Simulation summary

Crystal; Space group; System; Functional; Remark; Result
VTaNbC3; No. 44; -; PET-OMat-S (machine-learned potential); -; "Voigt–Reuss–Hill shear modulus 172.9 GPa; E_Hill 431.9 GPa; Poisson's ratio (Voigt–Reuss–Hill average) 0.249; speed of sound (longitudinal, polycrystalline) 7.428 km s⁻¹; polycrystalline transverse sound velocity 4.296 km s⁻¹; Debye temperature from elastic constants 645.2 K"
Ba4GaTaO8; No. 65; at 300 K; r2SCAN meta-GGA; -; "κL along a in a single 100 nm grain 3.6 W/(m·K); lattice thermal conductivity along the b axis within a single 100 nm grain 2.2 W/(m·K); c-axis lattice thermal conductivity of a single 100 nm grain 3.4 W/(m·K)"
half-Heusler zirconium nickel tin; -; -; r2SCAN meta-GGA; signs depend on the cell's orientation; NLO coefficient d14 -186 pm/V
Ag9GaS6; No. 1; hole carriers; r2SCAN + spin-orbit coupling; The undoped crystal's own electrons and holes change the coefficient by 10 μV/K or more up to 10¹⁹ per cm³ at 600 K and up to 10²⁰ at 900 K, and the second set's often at heavier doping and lower temperature too. Those values, of which some even have their sign reversed, hang on the gap, and on giving electrons and holes the same relaxation time. r2SCAN usually makes a gap too narrow. HSE06 gives these bands a gap of 0.89 eV; "thermopower at 300 K for a doping level of 1e+18 cm⁻³ 571 μV/K; thermopower at 300 K for a doping level of 1e+19 cm⁻³ 375 μV/K; thermopower at 300 K for a doping level of 1e+20 cm⁻³ 193 μV/K; thermopower at 300 K for a doping level of 1e+21 cm⁻³ 78 μV/K"